{"formula": "thallium(III) chloride", "sg": "#12", "xc": "rev-vdW-DF2", "volume of the unit cell [Å³]": 447.7, "number of formula units Z": 4, "volume per atom [Å³]": 27.98}
{"formula": "Cd₂Al₂S₄Se", "sg": "#164", "xc": "r2SCAN+D3(BJ)", "unit cell volume [Å³]": 194.4, "number of formula units Z": 1}
{"formula": "Ti₄Mn₂Ir₄NiPtAl₄", "sg": "#121", "xc": "MACE-MPA-0 (machine-learned potential)", "volume of the unit cell [Å³]": 450.2, "number of atoms in the cell": 32}
{"formula": "silica", "sg": "#9", "xc": "TM", "unit-cell volume (Z = 8) [Å³]": 344.7}
{"formula": "germanium monoxide", "sg": "#225", "xc": "vdW-DF-cx", "unit cell volume (Z = 4) [Å³]": 104.6, "volume per atom [Å³]": 13.07}
{"formula": "Sc4C3P", "sg": "R-3m", "xc": "PET-OMat-S (machine-learned potential)", "conventional cell volume (hexagonal axes, 24 atoms) [Å³]": 341.0}
{"formula": "rock-salt AgBr", "sg": "Fm-3m", "xc": "PBE", "unit cell volume (8 atoms) [Å³]": 199.0, "volume per atom [Å³]": 24.87}
{"formula": "MgBiSb", "sg": "P4/nmm", "xc": "r2SCAN+rVV10", "cell volume [Å³]": 175.4, "number of formula units Z": 2}
{"formula": "HfNb3P4", "sg": "Pm-3m", "xc": "LDA", "cell volume (Z = 1) [Å³]": 127.8, "volume per atom [Å³]": 15.97}
{"formula": "VCdI₄", "sg": "#12", "xc": "vdW-DF2", "cell volume V (Z = 2) [Å³]": 460.4, "volume per atom [Å³]": 38.37}
{"formula": "WGeSi", "sg": "#65", "xc": "PBE", "conventional cell volume (Z = 4) [Å³]": 174.8}
{"formula": "BeZnCd8S4Te6", "sg": "Pm", "xc": "PET-OMat-S (machine-learned potential)", "unit cell volume (20 atoms) [Å³]": 599.5}
{"formula": "CaRhGeN", "sg": "#129", "xc": "HSE06", "cell volume [Å³]": 132.1, "number of atoms in the cell": 8}
{"formula": "LiCuSe", "sg": "#194", "xc": "LDA", "volume of the conventional unit cell (6 atoms) [Å³]": 94.16}
{"formula": "SrCaS₂", "sg": "#166", "xc": "PBEsol", "conventional cell volume (hexagonal axes) [Å³]": 294.1, "number of atoms in the cell": 12}
{"formula": "KRbReBr₆", "sg": "#216", "xc": "PET-OMat-S (machine-learned potential)", "remark": "not the ground state", "unit cell volume (36 atoms) [Å³]": 1242}
{"formula": "KNbO₂F₂", "sg": "#36", "xc": "r2SCAN+rVV10", "unit-cell volume [Å³]": 357.1, "number of atoms in the cell": 24, "volume per atom [Å³]": 14.88}
{"formula": "GaAl₇", "sg": "#123", "xc": "PET-OMAD-S (machine-learned potential)", "volume of the conventional unit cell [Å³]": 130.0, "number of formula units Z": 1, "volume per atom [Å³]": 16.25}
{"formula": "Ti₂TaAu₃C₂", "sg": "#166", "xc": "r2SCAN", "volume of the unit cell (hexagonal axes, 24 atoms) [Å³]": 342.2}
{"formula": "LiBSiS₄", "sg": "#82", "xc": "r2SCAN", "cell volume V (14 atoms) [Å³]": 256.0}
{"formula": "LiBiO₂", "sg": "#13", "xc": "r2SCAN", "cell volume (Z = 4) [Å³]": 234.4}
{"formula": "Cs₂TiBrICl₄", "sg": "#107", "xc": "LDA", "unit-cell volume (18 atoms) [Å³]": 526.2, "volume per atom [Å³]": 29.24}
{"formula": "In₄AsPN₂", "sg": "#111", "xc": "vdW-DF-cx", "cell volume (8 atoms) [Å³]": 170.4}
{"formula": "Pb₂ZnSF₄", "sg": "#6", "xc": "r2SCAN", "unit-cell volume [Å³]": 130.6, "number of atoms in the cell": 8}
{"formula": "millerite (NiS)", "sg": "R3m", "xc": "r2SCAN0", "cell volume V (hexagonal axes, 18 atoms) [Å³]": 272.3, "volume per atom [Å³]": 15.13}
{"formula": "CoNi₃Sn₈", "sg": "#123", "xc": "LDA", "unit cell volume [Å³]": 228.6, "number of formula units Z": 1}
{"formula": "HfPt₇Ge₂", "sg": "#139", "xc": "r2SCAN", "unit cell volume (20 atoms) [Å³]": 327.6, "volume per atom [Å³]": 16.38}
{"formula": "Zr₂O", "sg": "#164", "xc": "r2SCAN", "cell volume (3 atoms) [Å³]": 48.29, "volume per atom [Å³]": 16.10}
{"formula": "FrPbI₂Br", "sg": "#123", "xc": "r2SCAN+rVV10", "cell volume (5 atoms) [Å³]": 232.7}
{"formula": "AlB2-type BaGa₂", "xc": "vdW-DF2", "unit cell volume [Å³]": 97.88, "number of formula units Z": 1}
{"formula": "AgIn₂NiBi₂", "sg": "#22", "xc": "r2SCAN+rVV10", "volume of the unit cell (Z = 4) [Å³]": 533.1}
{"formula": "ZnHfO₃", "sg": "#148", "xc": "r2SCAN+D3(BJ)", "unit cell volume (hexagonal axes) [Å³]": 342.8, "number of atoms in the cell": 30}